Calculated properties

Within DFT (r2SCAN), monoclinic Tl3Ba2PaO6 (C2/m, #12) is found to have an electron effective mass mn* (density of states) of 0.77 mₑ, a CB effective density of states at 300 K of 1.7e+19 cm⁻³, a CB1–CB2 separation of 0.85 eV, a hole eff. mass of 1.3 mₑ, a hole density-of-states effective mass of 2.6 mₑ and an effective DOS Nv (T = 300 K) of 1e+20 cm⁻³.

Within mBEEF, a Ta dopant on a vanadium site in rhombohedral Zr2V3Cr (R-3m, #166) (1 in 12) (remark: doubtful: it includes the strain energy of another functional's geometry) is found to have a ΔE_sub of 0.08 eV.

Co substituting for Ir (4-fold site) in Hf3Ir5B2 (P4/mbm) (1 in 20) was studied in TM, where its near-Fermi-level density of states (DOS, window half-width ≈ 0.4 eV) equals 0.321 states/eV per atom.

Within DFT (r2SCAN), orthorhombic CuAlHfS4 (Imma, #74) is found to have an electric field gradient (EFG) Vzz at copper nuclei of -2.10 ×10²¹ V/m², an EFG asymmetry parameter η at the Cu site of 0.80, a magnitude of the Cu quadrupole coupling constant of 11.1 MHz, a highest-frequency Cu NQR line of 6.14 MHz, an electric field gradient (EFG) Vzz at aluminum nuclei of 1.32 ×10²¹ V/m² and an EFG asymmetry parameter η at the Al site of 0.30.

Within r²SCAN+U, rhombohedral Y3CrO6 (R-3, #148) (at 300 K) is found to have a κL,a of 14 W/(m·K), a b-axis lattice thermal conductivity of 14 W/(m·K) and a LTC along the c-axis of 12 W/(m·K).

Within r²SCAN+rVV10, monoclinic PtV2S6 (C2/m, #12) is found to have a C46 of -1.9 GPa.

Within DFT (r2SCAN), monoclinic Hg2VO3(AsO4) (Cm, #8) is found to have an average Bader volume per Hg atom of 19.0 Å^3, an average Bader volume per V atom of 7.5 Å^3, an average Bader volume per As atom of 7.7 Å^3 and an average Bader volume per O atom of 15.2 Å^3.

orthorhombic CaGd2MgAlSi3O11N (F222, #22) was studied in DFT (r2SCAN), where its ΔHf equals -3.17 eV atom⁻¹.

a (0 0 1)-oriented tetragonal Fe5B3 surface (I4/mcm, #140) was studied in DFT (r2SCAN), where its surface energy equals 2.56 J/m².

Within r²SCAN+rVV10, rhombohedral RbLaS2 (R-3m, #166) (at 300 K) is found to have a 50% thermal conductivity accumulation frequency of 52 1/cm and a 90% thermal conductivity accumulation frequency of 108 1/cm.

Within r²SCAN+rVV10, monoclinic La6PdCl11 (C2/m, #12) is found to have a CBM effective mass of 1.90 mₑ.

A Br dopant on a Te site in tetragonal BaCaTe4 (P4/nbm, #125) was studied in DD-RSH-CAM, where its (-/0) CTL above the VBM equals 0.15 eV and its (-/0) CTL below the CBM equals 0.83 eV.

Within DFT (r2SCAN), tetragonal Sr4Tl3Pb (I4/mmm, #139) is found to have a calculated band gap with SOC of 0.00 eV.

orthorhombic MnFeInGa (Pmmm, #47) (-1% biaxial strain in the (010) plane) was studied in SevenNet-l3i5 (machine-learned potential) (remark: doubtful: it relaxed to a cell whose proportions differ from the given one's by over 8%), where its frequency of the lowest Γ-point optical mode (negative values denote imaginary frequencies) equals 71.16 1/cm.

InTi2RuO5 (Pm) was studied in r²SCAN+U, where its calculated E_gap equals 0.00 eV.

rhombohedral Si2TeO7 (R-3, #148) (no spin) was studied in r²SCAN+rVV10, where its ρ equals 3.65 g cm⁻³ and its atomisation energy per atom equals 5.41 eV atom⁻¹.

tetragonal LiGaGeSe4 (I-4, #82) was studied in hybrid DFT (HSE06), where its calculated minimum vertical band gap equals 2.960 eV and its mh* (harmonic average over directions) equals 0.574 mₑ.

Within DFT (r2SCAN), tetragonal Mg4ReN5 (I4, #79) is found to have an E_hull of 52 meV atom⁻¹, an atomisation energy per atom of 4.61 eV atom⁻¹, a ρ of 5.74 g cm⁻³ and an E_form (SOC) of -0.774 eV atom⁻¹.

HfO2(111) (Fm-3m) on a GeSb2Te4(0001) (R-3m) substrate was studied in r²SCAN+rVV10 with HSE06 band edges, where its valence-band edge of the film above that of the substrate equals -2.78 eV.

The S vacancy in ternary skutterudite Ge3Ir2S3 (site 18f at 0.03 0.19 0.83, in the growth that favours it most) was studied in r²SCAN with HSE06 band edges (remark: further charges may be stable), where its defect formation energy at the valence band maximum (q = +2) equals 2.66 eV, its defect formation energy at the valence band maximum (q = +1) equals 2.56 eV, its defect formation energy at the valence band maximum (q = 0) equals 2.48 eV and its defect formation energy at the valence band maximum (q = -1) equals 3.75 eV.

Negative charge carriers (e⁻) in hexagonal Ba3SrTa2O9 (P6_3/mmc, #194) was studied in HSE06+SOC, where its Seebeck coefficient at 900 K and a carrier concentration of 1e+18 cm⁻³ equals -765 μV/K, its Seebeck coefficient at 900 K and a carrier concentration of 1e+19 cm⁻³ equals -567 μV/K, its Seebeck coefficient at 900 K and a carrier concentration of 1e+20 cm⁻³ equals -370 μV/K and its Seebeck coefficient at 900 K and a carrier concentration of 1e+21 cm⁻³ equals -180 μV/K.

Within r²SCAN+rVV10, rhombohedral RbTbSeS (R3m, #160) (remark: 4f levels left out) is found to have an E_hull of 5 meV atom⁻¹ and a ρ of 5.15 g cm⁻³.

Within GW (G0W0 from r²SCAN), Ba3ZnTaNbO9 (P3m1) (on the lattice of Sr3ZnTaNbO9) is found to have a calculated minimum vertical band gap of 5.114 eV.

Within DFT (r2SCAN), CoAsP (P21/c) is found to have a bulk elastic modulus of 158 GPa.

rhombohedral NiAsO2 (R-3m, #166) was studied in r²SCAN+U (remark: metallic, and in good metals electrons carry most of the heat), where its Pugh ratio (K/G) equals 2.17, its longitudinal elastic wave velocity (vl) equals 6.29 km/s, its shear-wave speed cs equals 3.36 km/s, its Debye velocity equals 3.75 km/s, its Debye temperature θD equals 496 K and its theoretical minimum κL equals 1.4 W/(m·K).

Within r²SCAN+U, ZnV3O7 (Pnma) is found to have a ΔHf of -2.29 eV atom⁻¹.

Within r²SCAN+U, Co3Al2Si3O12 (Ia-3d) is found to have a Pugh ratio (K/G) of 1.97, a longitudinal elastic wave velocity (vl) of 8.37 km/s, a shear-wave speed cs of 4.60 km/s, a Debye velocity of 5.13 km/s, a Debye temperature θD of 724 K and a theoretical minimum κL of 2.2 W/(m·K).

Hf3Ge (P42/n) (at 300 K) was studied in DFT (r2SCAN) (remark: metallic, and in good metals electrons carry most of the heat; the lattice part leaves out scattering by electrons, so may be too high), where its lattice heat conductivity equals 2.4 W/(m·K), its lattice thermal conductivity κl in the absence of isotopic disorder equals 2.4 W/(m·K), its phonon thermal conductivity κph in grains of size 100 nm equals 1.7 W/(m·K), its phonon thermal diffusivity equals 1.2 mm²/s, its CV equals 1.97 MJ/(m³ K) and its heat-capacity-weighted anharmonic phonon linewidth as a percentage of frequency equals 0.98.

Within DFT (PBEsol), an Al dopant on a Zn site in tetragonal V2Ir3Zn (P4/mmm, #123) (1 in 4) is found to have a near-Fermi-level density of states (DOS, window half-width ≈ 0.4 eV) of 0.826 states/eV per atom.

Within DFT (r2SCAN), tetragonal Fe6Ga2N (P4/mmm, #123) is found to have a net magnetic moment μ of 0.62 μB/atom.

C12H14Cl2N2Zn (C2/c) was studied in r²SCAN+rVV10, where its E_hull equals 134 meV atom⁻¹, its atomisation energy per atom equals 4.71 eV atom⁻¹ and its ρ equals 1.67 g cm⁻³.

Within HSE06+SOC, negative charge carriers (e⁻) in tetragonal Zn2PtO4 (P4_322, #95) is found to have a Seebeck coefficient at 900 K and a carrier concentration of 1e+18 cm⁻³ of -704 μV/K, a Seebeck coefficient at 900 K and a carrier concentration of 1e+19 cm⁻³ of -506 μV/K, a Seebeck coefficient at 900 K and a carrier concentration of 1e+20 cm⁻³ of -310 μV/K and a Seebeck coefficient at 900 K and a carrier concentration of 1e+21 cm⁻³ of -130 μV/K.